La6SnS5 (C2/m) was studied in r²SCAN+rVV10, where its calculated electronic band gap Eg with SOC included equals 0.00 eV. Within HSE06, Pd8Sb2S (#12) is found to have a calculated electronic band gap Eg with SOC included of 0.00 eV. Within r²SCAN, La5IrAg2 (#55) is found to have a calculated electronic band gap Eg with SOC included of 0.00 eV. Within r²SCAN, Sr4PtAu3 (#25) is found to have a calculated electronic band gap Eg with SOC included of 0.00 eV. Co2AuTe4 (#227) was studied in HSE06, where its calculated electronic band gap Eg with SOC included equals 0.00 eV. Pd4Cu2Au5 (C2/m) was studied in r²SCAN, where its calculated electronic band gap Eg with SOC included equals 0.00 eV. Within r²SCAN, SrCa2PdPt6B2 (#166) is found to have a calculated electronic band gap Eg with SOC included of 0.00 eV. Cu3SbSe4 (#31) was studied in HSE06, where its calculated electronic band gap Eg with SOC included equals 0.00 eV. As measured, Cu3SbSe4 (I-42m) has a band gap of 0.31 eV (298 K).